Calculated properties

crystal & symmetry & system & method & remark & result & measured \\
\hline
GaTa$_{2}$C MAX phase & P6$_{3}$/mmc & +1.2% uniaxial deformation along [1$\bar{1}$00] & r²SCAN & - & frequency of the lowest Γ-point optical mode (negative values denote imaginary frequencies) 63.78 cm-1 & - \\
triclinic SiGeN$_{2}$O & P1 & (001) in-plane biaxial strain of +0.75% & r²SCAN & - & frequency of the lowest Γ-point optical mode (negative values denote imaginary frequencies) 150.9 cm-1 & - \\
SnPb5S6 & P-31m & - & LDA & - & frequency of the lowest Γ-point optical mode (negative values denote imaginary frequencies) -85.21 cm-1 & - \\
orthorhombic CuAg & Amm2 & - & HSE06 & - & frequency of the lowest Γ-point optical mode (negative values denote imaginary frequencies) -56.51 cm-1 & - \\
tetragonal CuAg$_{2}$PS$_{4}$ & I$\bar{4}$ & - & GGA-PBEsol & - & frequency of the lowest Γ-point optical mode (negative values denote imaginary frequencies) 18.44 cm-1 & - \\
trigonal Zn$_{5}$CdS$_{5}$Se & P3m1 & - & Stillinger-Weber (force field) & - & frequency of the lowest Γ-point optical mode (negative values denote imaginary frequencies) 39.69 cm-1 & - \\
Sc2SeTe & R-3m & - & PET-OMat-S (machine-learned potential) & - & frequency of the lowest Γ-point optical mode (negative values denote imaginary frequencies) 113.3 cm-1 & - \\
hexagonal SnTi & P6$_{3}$/mmc & - & r²SCAN & - & frequency of the lowest Γ-point optical mode (negative values denote imaginary frequencies) 59.65 cm-1 & - \\
rhombohedral AuCa$_{2}$O$_{2}$Br & R$\bar{3}$m & - & GGA-PBEsol & - & frequency of the lowest Γ-point optical mode (negative values denote imaginary frequencies) 70.66 cm-1; average high-frequency dielectric constant 4.402; direction-averaged n(0) 2.098; birefringence n$_{∥}$ − n$_{⊥}$ relative to the optic axis -0.050 & - \\
BaMnGe & P4/nmm & - & GGA-PBEsol & doubtful: it relaxed to a cell whose proportions differ from the given one's by over 8% & frequency of the lowest Γ-point optical mode (negative values denote imaginary frequencies) 60.23 cm-1 & - \\
rhombohedral ordered Hg$_{0.2}$Zn$_{0.8}$Te & R3m & at 0.5 GPa & r²SCAN & - & frequency of the lowest Γ-point optical mode (negative values denote imaginary frequencies) 20.50 cm-1 & - \\
WNi4 & R-3m & - & r²SCAN & - & frequency of the lowest Γ-point optical mode (negative values denote imaginary frequencies) 73.18 cm-1 & - \\
monoclinic ordered Ga$_{0.4}$Al$_{0.6}$As & Cm & at 1 GPa & GGA-PBEsol & - & frequency of the lowest Γ-point optical mode (negative values denote imaginary frequencies) 68.23 cm-1; average high-frequency dielectric constant 10.83; direction-averaged n(0) 3.291 & - \\
tetragonal PdCo$_{4}$Sc$_{5}$ & P4/mmm & - & r²SCAN & - & frequency of the lowest Γ-point optical mode (negative values denote imaginary frequencies) 60.18 cm-1 & - \\
trigonal Sn$_{3}$SSe$_{5}$ & P3m1 & at the lattice parameters of Pt$_{3}$SSe$_{5}$ & rVV10 & - & frequency of the lowest Γ-point optical mode (negative values denote imaginary frequencies) 43.42 cm-1 & - \\
MgCd2O3 & P-3m1 & - & r²SCAN & - & frequency of the lowest Γ-point optical mode (negative values denote imaginary frequencies) 98.02 cm-1; mean κ$_{lat}$ (T = 300 K) 6.363 W/(m K); κ$_{ph}$(300 K) perpendicular to the c axis 6.468 W/(m K); lattice contribution to the c-axis thermal conductivity at 300 K 6.152 W/(m K); direction-averaged lattice contribution to the thermal conductivity at 300 K with every element isotopically pure 6.474 W/(m K) & - \\
tetragonal AlMgY$_{2}$ & P4/mmm & - & PET-OMAD-S (machine-learned potential) & - & frequency of the lowest Γ-point optical mode (negative values denote imaginary frequencies) 108.6 cm-1 & - \\
ZnSiAs2 & R3m & - & r²SCAN & - & frequency of the lowest Γ-point optical mode (negative values denote imaginary frequencies) 67.31 cm-1 & - \\
monoclinic CdNaI$_{3}$ & C2/m & at the lattice parameters of AgCdI$_{3}$ & rVV10 & - & frequency of the lowest Γ-point optical mode (negative values denote imaginary frequencies) -32.10 cm-1 & - \\
ZnAg5 & P4/mmm & - & LDA & - & frequency of the lowest Γ-point optical mode (negative values denote imaginary frequencies) 71.54 cm-1 & - \\
La6In2AlGe & F222 & - & GGA-PBEsol & - & frequency of the lowest Γ-point optical mode (negative values denote imaginary frequencies) -50.35 cm-1 & - \\
ceria (CeO$_{2}$) & Fm$\bar{3}$m & (111) in-plane biaxial strain of +1.5% & GGA-PBEsol & - & frequency of the lowest Γ-point optical mode (negative values denote imaginary frequencies) 263.4 cm-1; mean κ$_{lat}$ (T = 300 K) 13.05 W/(m K); κ$_{ph}$(300 K) perpendicular to the c axis 12.45 W/(m K); lattice contribution to the c-axis thermal conductivity at 300 K 14.25 W/(m K); direction-averaged lattice contribution to the thermal conductivity at 300 K with every element isotopically pure 13.07 W/(m K) & unstrained CeO2 (Fm-3m): thermal conductivity = 12.1 W/(m K) (ceramic, 99+% pure, density 7.0 g/cm3), thermal conductivity = 11.5 W/(m K) (ceramic, 310.9 K, bulk density 6.20 g/cm3), thermal conductivity = 12 W/(m K) (ceramic, 300 K) \\
orthorhombic ordered K$_{0.75}$Rb$_{0.25}$I & Cmmm & - & GGA-PBEsol & - & frequency of the lowest Γ-point optical mode (negative values denote imaginary frequencies) 26.76 cm-1; average high-frequency dielectric constant 2.930; direction-averaged n(0) 1.712 & - \\
orthorhombic MnNb$_{2}$Zr & Immm & - & MACE-MPA-0 (machine-learned potential) & - & frequency of the lowest Γ-point optical mode (negative values denote imaginary frequencies) 110.7 cm-1 & - \\